Computed values

NaFe2Al6Si3 in P6/mmm, element: Si; PBEsol, harmonic; edge ratio ν_high/ν_low of the lowest-frequency vibrational band gap calculated with PBEsol (1 if no gap opens) 1.36; harmonic ZPVE at the GGA-PBEsol level 47.1 meV atom⁻¹; vibrational entropy at 298 K (PBEsol) 284 J/(mol K); mean vibration frequency ⟨ω⟩ of silicon atoms with the PBEsol functional 278 cm-1; average force constant of the Si atoms from DFT-PBEsol 160 N/m; single-axis r.m.s. vibration amplitude of silicon at 0 K calculated with the PBEsol functional 0.0526 angstrom
GeO2 (germania) in P-31m, trigonal; PBEsol, harmonic; edge ratio ν_high/ν_low of the lowest-frequency vibrational band gap calculated with PBEsol (1 if no gap opens) 1; harmonic ZPVE at the GGA-PBEsol level 79.6 meV atom⁻¹; vibrational entropy at 298 K (PBEsol) 42.3 J/(mol K); PBEsol harmonic phonon heat capacity C_V at 298 K 52.2 J/(mol K) [experimental value: GeO2 (phase not stated): standard entropy = 13.21 cal/(mol K) (298 K), heat capacity = 50.16 J/(mol K) (298.15 K)]
RbAc2CuTeSe3 in Cmcm, orthorhombic, element: Rb; PBEsol, harmonic; edge ratio ν_high/ν_low of the lowest-frequency vibrational band gap calculated with PBEsol (1 if no gap opens) 1; harmonic ZPVE at the GGA-PBEsol level 18.2 meV atom⁻¹; vibrational entropy at 298 K (PBEsol) 376.8 J/(mol K); mean vibration frequency ⟨ω⟩ of rubidium atoms with the PBEsol functional 56 cm-1; average force constant of the Rb atoms from DFT-PBEsol 17 N/m; single-axis r.m.s. vibration amplitude of rubidium at 0 K calculated with the PBEsol functional 0.0606 angstrom
CaSmCuCoO6 in R3, rhombohedral; PBEsol, harmonic; edge ratio ν_high/ν_low of the lowest-frequency vibrational band gap calculated with PBEsol (1 if no gap opens) 1; harmonic ZPVE at the GGA-PBEsol level 56.0 meV atom⁻¹; vibrational entropy at 298 K (PBEsol) 229 J/(mol K)
CsCu2SCl in R-3m, rhombohedral, element: Cu; PBEsol, harmonic; edge ratio ν_high/ν_low of the lowest-frequency vibrational band gap calculated with PBEsol (1 if no gap opens) 1.63; harmonic ZPVE at the GGA-PBEsol level 27.6 meV atom⁻¹; vibrational entropy at 298 K (PBEsol) 218.0 J/(mol K); PBEsol harmonic phonon heat capacity C_V at 298 K 116.5 J/(mol K); mean vibration frequency ⟨ω⟩ of copper atoms with the PBEsol functional 136 cm-1
Li8Cu2O5 in I4/m, tetragonal; PBEsol, harmonic; edge ratio ν_high/ν_low of the lowest-frequency vibrational band gap calculated with PBEsol (1 if no gap opens) 1; harmonic ZPVE at the GGA-PBEsol level 69.2 meV atom⁻¹; vibrational entropy at 298 K (PBEsol) 243 J/(mol K); PBEsol harmonic phonon heat capacity C_V at 298 K 284 J/(mol K)
Li7PH4 in I4/mmm; PBEsol, harmonic; edge ratio ν_high/ν_low of the lowest-frequency vibrational band gap calculated with PBEsol (1 if no gap opens) 1.27; harmonic ZPVE at the GGA-PBEsol level 92.9 meV atom⁻¹; vibrational entropy at 298 K (PBEsol) 157 J/(mol K); PBEsol harmonic phonon heat capacity C_V at 298 K 193 J/(mol K)
LiErSe2 in R-3m, rhombohedral; PBEsol, harmonic; edge ratio ν_high/ν_low of the lowest-frequency vibrational band gap calculated with PBEsol (1 if no gap opens) 1.07; harmonic ZPVE at the GGA-PBEsol level 26.8 meV atom⁻¹; vibrational entropy at 298 K (PBEsol) 147.6 J/(mol K); PBEsol harmonic phonon heat capacity C_V at 298 K 95.2 J/(mol K)